Computed values

- EuO₇TaY₂ (space group Cmcm): r²SCAN cell volume 588.3 Å³, number of formula units Z 4
- In₃Ir₂Mg₃Ru (space group P-62m): r²SCAN cell volume 157.6 Å³, number of atoms in the cell 9
- CoCuScSn (space group F-43m): GGA-PBEsol cell volume (16 atoms) 240.1 Å³
- AlGaN₂ (space group P3m1): rSCAN cell volume 44.26 Å³, number of formula units Z 1, volume per atom 11.06 Å³